tetragonal KN3
functional: HSE06
calculated smallest direct gap: 5.52 eV
calculated density: 1.98 g/cm^3
energy relative to competing phases: 6 meV atom⁻¹
measured: density 2.04 g/cm³ (body-centred tetragonal)

KNaTeO3 (space group #146)
functional: HSE06
calculated smallest direct gap: 5.53 eV

KTa(BO3)2 (space group #167)
functional: r2SCAN
calculated smallest direct gap: 3.96 eV

Li3CuS2 (space group #115)
functional: HSE06
calculated smallest direct gap: 3.33 eV